{"compound": "Cu₂SiSe₃", "space_group": "Cc", "method": "r²SCAN", "ε(0)": 12}
{"compound": "SnHfO₃", "space_group": "R3m", "system": "under biaxial strain of -1.5% in the (0001) plane", "method": "r²SCAN", "ε(0)": 22}